Calculated properties

According to r²SCAN, Zr5Ge2As (I4/mcm, #140) has a ΔE_hull of 52 meV atom⁻¹, a crystal binding energy relative to isolated atoms of 5.80 eV atom⁻¹, a total DOS at the Fermi energy of 0.69 per eV per atom, an unenhanced Sommerfeld coefficient γ of 12.96 mJ/(mol K²) and a crystallographic density Dx of 7.16 g/cc.